Calculated properties

Crystal	Space group	Method	Remark	Result
Ni6CoMn	Pmm2	MACE-MPA-0 (machine-learned potential)	-	unit cell volume 89.29 Å³; number of atoms in the cell 8
Mn8Nb3Zr	Cm	r2SCAN	-	unit cell volume 363.4 Å³; number of formula units Z 2
V3LaO9	P2_1/m	HSE06	-	unit cell volume (Z = 2) 347.9 Å³
Sn2Ni2V	P2_1/c	r2SCAN	-	unit cell volume (20 atoms) 323.2 Å³
In2ZnPd3Zr2	P-4m2	r2SCAN	-	unit cell volume 142.5 Å³; number of formula units Z 1
tetragonal magnesium cobalt hydride	-	r2SCAN	-	unit cell volume 126.7 Å³; number of formula units Z 2
Co6NbTa	P-6m2	SevenNet-0 (machine-learned potential)	-	unit cell volume 96.33 Å³; number of atoms in the cell 8; volume per atom 12.04 Å³
Au2HgSiS4	I-42m	MS1	-	unit cell volume 351.0 Å³; number of atoms in the cell 16; volume per atom 21.94 Å³
A15 AuTa3	-	PBEsol	-	unit cell volume 138.7 Å³; number of atoms in the cell 8
SnYSrSb3	P-3m1	r2SCAN	-	unit cell volume 777.1 Å³; number of atoms in the cell 24; volume per atom 32.38 Å³
Ga4YLaCa2Si2Ge2	C2/m	MACE-MPA-0 (machine-learned potential)	-	unit cell volume 536.2 Å³; number of formula units Z 2; volume per atom 22.34 Å³
AuKPSe3	C2/m	HSE06	-	unit cell volume 687.9 Å³; number of formula units Z 4
PbThLi2Se4	P2/m	PET-MAD-S 1.6 (machine-learned potential)	-	unit cell volume 201.8 Å³; number of formula units Z 1; volume per atom 25.23 Å³
IrLaSr	P3m1	TPSS	-	unit cell volume (Z = 1) 107.2 Å³
HgCd4Te5	R3m	PBEsol	-	unit cell volume (hexagonal axes) 1027 Å³; number of formula units Z 3
bismuth monotelluride	F-43m	rSCAN	-	unit cell volume 372.7 Å³; number of atoms in the cell 8
Nb3B2	P4/mbm	PBEsol	-	unit cell volume 124.1 Å³; number of atoms in the cell 10; volume per atom 12.41 Å³
FeNaO3	R-3c	r2SCAN	-	unit cell volume (hexagonal axes, Z = 6) 301.8 Å³
Y2GeSiO7	Cm	SevenNet-l3i5 (machine-learned potential)	-	unit cell volume (22 atoms) 307.5 Å³
Pt4PbTe3	Pm	r2SCAN-L	-	unit cell volume (Z = 1) 194.6 Å³
CdPbOCl2	P2_1/c	r2SCAN+rVV10	-	unit cell volume 444.2 Å³; number of formula units Z 4
Ca3SiSe	P3m1	PET-OMat-S (machine-learned potential)	-	unit cell volume (5 atoms) 145.2 Å³; volume per atom 29.05 Å³
diamond cubic Si	Fd-3m	PET-OMat-S (machine-learned potential)	-	unit cell volume 163.4 Å³; number of atoms in the cell 8
Fe2Nd2O3Se2	I4/mmm	r2SCAN	doubtful: the cell isn't fully relaxed	unit cell volume 298.8 Å³; number of atoms in the cell 18